N5Ta3 (Cmcm, orthorhombic) by RPBE (remark: the highest of several in any direction) → zone-centre longitudinal optic mode frequency 903 cm-1